Nb5Ge3H (I4/mcm, #140), spin polarisation off; DFT (r2SCAN); formation enthalpy -0.54 eV per atom
SnMgAg2Cl6 (R3, #146); hybrid DFT (HSE06); formation enthalpy -1.12 eV per atom
La5Ag (P4/mmm); DFT (r2SCAN); formation enthalpy -0.08 eV per atom
K2CeBiS4 (P2/m); r2SCAN+rVV10; formation enthalpy -1.55 eV per atom